First-principles data

PdO$_{2}$F$_{5}$ (P1, #1), -2.4% uniaxial strain along [001] / PBEsol+DMFT / γ: 34.208 mJ/(mol K²)
ScBi$_{3}$Ru$_{2}$O$_{9}$ (C2/m, #12), at 10 GPa / PBEsol+DMFT / γ: 43.44 mJ/(mol K²)
NbCo$_{6}$Ni$_{5}$ (Cmmm, #65) / PBEsol+DMFT / γ: 153.0 mJ/(mol K²)
CaMg$_{2}$Sb$_{2}$ (P-3m1, #164) / PET-OMAD-S (machine-learned potential) / lowest zone-center optical phonon frequency (negative if imaginary): 77.17 cm-1 / orientation-averaged linear thermal expansion coefficient α$_{L}$(300 K): 16.16 10⁻⁶/K / in-plane (⊥ c) coefficient of linear thermal expansion at 300 K: 10.72 10⁻⁶/K / linear thermal expansion coefficient parallel to the c axis at 300 K: 27.03 10⁻⁶/K / mean Gruneisen parameter ⟨γ⟩ (300 K): 1.356 / heat capacity at 300 K under constant pressure: 120.70 J/(mol K)
Sr$_{7}$Mg$_{5}$Cd$_{12}$SbAs$_{15}$ (P3m1, #156), element: Mg / a learned potential, harmonic, at constant volume, without any electrons' part, on a structure that the potential relaxed and DFT didn't / harmonic heat capacity at 298 K by a learned potential: 960 J/(mol K)
Hf3Nb3Ru10B4 (Amm2) / r²SCAN / energy above the ground-state hull: 0.0 meV/atom / E$_{coh}$ per atom: 6.98 eV/atom / density of states at the Fermi level: 0.22 per eV per atom / Sommerfeld constant without mass enhancement: 10.6 mJ/(mol K²) / mass density: 11.43 g/cm³ / spin-orbit-corrected formation energy per atom: -0.671 eV/atom
La2Ir5P3 (Ibam) / r²SCAN / energy above the ground-state hull: 20 meV/atom / E$_{coh}$ per atom: 6.37 eV/atom / density of states at the Fermi level: 0.58 per eV per atom / Sommerfeld constant without mass enhancement: 13.6 mJ/(mol K²) / mass density: 12.69 g/cm³ / spin-orbit-corrected formation energy per atom: -0.992 eV/atom
ScZr$_{2}$As$_{3}$ (C2/m, #12) / r²SCAN / energy above the ground-state hull: 63 meV/atom / E$_{coh}$ per atom: 5.36 eV/atom / density of states at the Fermi level: 0.35 per eV per atom / Sommerfeld constant without mass enhancement: 4.98 mJ/(mol K²) / mass density: 5.96 g/cm³
Fe3Al2 (Fdd2), (100) surface, 8.6 Å film / PBEsol+DMFT (remark: doubtful: the cells may differ in a second way, such as a distortion that only some of them made, so their differences needn't come from the stated change) / γ: 68.35 mJ/(mol K²)
Hf2ZnN (P63/mmc) / r2SCAN, harmonic, at constant volume / molar heat capacity at constant volume at 298 K (harmonic, r²SCAN): 87.6 J/(mol K)
ZrFeAl (Amm2) / r2SCAN, harmonic / ω$_{upper}$/ω$_{lower}$ of the lowest phonon gap (r2SCAN, 1 if none): 1.07 / zero-point energy (ZPE) calculated with r2SCAN: 39.3 meV/atom / vibrational entropy S$_{vib}$ at 298 K (r2SCAN): 82.8 J/(mol K)
Cr$_{3}$PdN (P-4m2, #115) / r²SCAN / energy above the ground-state hull: 24 meV/atom / E$_{coh}$ per atom: 4.25 eV/atom / density of states at the Fermi level: 0.58 per eV per atom / Sommerfeld constant without mass enhancement: 6.85 mJ/(mol K²) / mass density: 7.31 g/cm³